Compound; Symmetry; Method; Volume of the unit cell (24 atoms) [Å³]
InGa2Al3N6; Cm; DFT-r2SCAN; 276.6